DFT results

Within r2SCAN+rVV10, PbZrO3(001) on PbS(100) is found to have a work of separation of 1.28 J m⁻², a shortest distance across the interface of 2.59 Å and an interface dipole potential of -0.415 eV.